Simulation summary

A Zr_Al-Zn_Al pair in α-aluminium oxide [R-3c] was studied in HSE06 (remark: Zn_Al–Zr_Al(-3) has rearranged away from the named sites; some electrons of Zn_Al–Zr_Al(-3) may be the host's own; shallow levels aren't counted), where its lowest stable charge equals -3 e.
N on O's site next to a vacancy of O in anatase TiO2 [I41/amd] was studied in HSE06 (remark: N_O–v_O(+1) is lower with its parts further apart; a level of N_O–v_O may be missing; shallow levels aren't counted), where its lowest stable charge equals 1 e.
Within HSE06, a V_Zn-Ga_Zn pair in indium gallium zinc oxide [P2/m] (an ordered alloy) (remark: shallow levels aren't counted) is found to have a lowest stable charge of -1 e.
Within HSE06, a N_i-B_Al pair in aluminium nitride (remark: the host may rearrange around B_Al–N_i(-3); B_Al–N_i(-3) may not be converged; shallow levels aren't counted) is found to have a lowest stable charge of -3 e.